Simulation summary

MoVRuC (P-3m1)
functional: optB88-vdW
remark: doubtful: it includes the strain energy of another functional's geometry
E_f: -0.20 eV/atom

La2ZnGa (P4/mmm)
functional: r²SCAN
remark: metallic, and in good metals electrons carry most of the heat
bulk-to-shear modulus ratio: 1.98
compressional wave velocity: 3.63 km/s
transverse speed of sound: 1.99 km/s
mean sound speed: 2.22 km/s
Debye temp.: 221 K
minimum lattice contribution to the thermal conductivity: 0.47 W/mK